[LDA] Li2TlCl3(010) (Immm, No. 71), 5.1 Å thick film: conduction band minimum below the vacuum level = 2.86 eV
[HSE] montroydite (mercury monoxide), (021) surface, terminated by O over 2 Hg, from the bulk band edges: conduction band minimum below the vacuum level = 4.37 eV
[r2SCAN+rVV10] BaMn2Bi2(101) (I4/mmm, No. 139), terminated by a half layer of Ba over Mn, from the bulk band edges: conduction band minimum below the vacuum level = 2.21 eV
[HSE] Sm(NH2SO3)3·H2O (P-1), (010) surface, ending in H over N, from the bulk band edges (remark: 4f levels left out): conduction band minimum below the vacuum level = 1.01 eV
[vdW-DF-C09] Rb2PdF3Br(110) (Amm2, No. 38), 9.0 Å thick film (remark: doubtful: the cells may differ in a second way, such as a distortion that only some of them made, so their differences needn't come from the stated change): conduction band minimum below the vacuum level = 3.55 eV
[HSE] parawollastonite (monocalcium silicate), (001) surface, terminated by O over Ca and SiO, from the bulk band edges: conduction band minimum below the vacuum level = 0.64 eV
[HSE] GaAl3O6(001) (P-1, No. 2), terminated by Al2O4 over GaAl, from the bulk band edges: conduction band minimum below the vacuum level = 2.04 eV
[HSE] Ca2P2Se6 (P21/c), (100) surface, ending in Se over Se and Ca, from the bulk band edges: conduction band minimum below the vacuum level = 3.06 eV
[r2SCAN+rVV10] ScInTe3 (Cmc21, No. 36), sheet, 1L: conduction band minimum below the vacuum level = 4.61 eV
[HSE] beta-SnS (Cmcm), (131) surface, ending in Sn over S, from the bulk band edges: conduction band minimum below the vacuum level = 3.97 eV; vs observed: SnS (Pnma): surface electron affinity = 3.65 eV (single crystal, 300 K, XPS and IPES)
[r2SCAN+rVV10] CdSnSbP (Cc), (11-1) surface, ending in half a plane of Sb over Sn, Sb and Sn, from the bulk band edges: conduction band minimum below the vacuum level = 4.22 eV
[HSE] ZnGa2TeS3(001) (P1, No. 1), terminated by a half layer of Ga over 2 S, from the bulk band edges: conduction band minimum below the vacuum level = 4.21 eV
[r²SCAN] yttrium thiophosphate (YPS4) (I41/acd, No. 142), (213) surface, terminated by S (out of PS) over 2 S (out of Y2S2), S, 2 S, 2 Y (out of Y2S2), P (out of PS) and P3S3, from the bulk band edges: conduction band minimum below the vacuum level = 4.17 eV
[HSE] hocartite (Ag2FeSnS4), (110) surface, terminated by Ag2S2 over FeSnS2, from the bulk band edges: conduction band minimum below the vacuum level = 5.05 eV
[r²SCAN] GdPtSb (F-43m), (100) surface, ending in Pt over GdSb, from the bulk band edges: conduction band minimum below the vacuum level = 3.87 eV
[HSE] KC6HO4Cl2·2H2O(100) (P21/c, No. 14), terminated by a half layer of H over O, from the bulk band edges: conduction band minimum below the vacuum level = 4.12 eV